First-principles data

With r2SCAN+U, we obtain for CsBiCoO4 [P1] a volume of the unit cell (Z = 2) of 293.6 Å³ and a volume per atom of 20.97 Å³. With MACE-MPA-0 (machine-learned potential), we obtain for Mg3CdZn4O8 [Pm] a unit-cell volume of 205.6 Å³ and a number of formula units Z of 1. Calculations on RaZn7Sc15GaO32 [Cm] with r2SCANh yield a cell volume V of 1360 Å³ and a number of atoms in the cell of 112. Calculations on ZnC2 [P-3m1] with LDA yield a unit-cell volume (6 atoms) of 66.78 Å³. With HSE06, we obtain for Au3Zn [P63/mmc] a cell volume V of 134.2 Å³, a number of atoms in the cell of 8 and a volume per atom of 16.78 Å³. Calculations on Co5Zn2GeB2 [P4/mbm] with r2SCAN yield a unit cell volume (Z = 2) of 202.2 Å³ and a volume per atom of 10.11 Å³. Calculations on V4Ru4Ir5 [I4/m] with PBEsol yield a volume of the unit cell of 351.5 Å³, a number of formula units Z of 2 and a volume per atom of 13.52 Å³. With PBEsol, we obtain for InGe2TaO6 [P4/mmm] a unit cell volume of 131.4 Å³ and a number of formula units Z of 1. With r2SCAN, we obtain for LaTa8N [P4/nmm] a unit cell volume of 379.4 Å³, a number of formula units Z of 2 and a volume per atom of 18.97 Å³. Calculations on LiAg3O2 [Ibam] with PBE yield a conventional cell volume (Z = 4) of 347.9 Å³. With r2SCAN+rVV10, we obtain for Si2Se3 [C2] a volume of the unit cell of 525.8 Å³ and a number of atoms in the cell of 20. With SevenNet-0 (machine-learned potential), we obtain for FeCo3Ni3 [P63/m] a unit cell volume of 152.8 Å³, a number of atoms in the cell of 14 and a volume per atom of 10.92 Å³.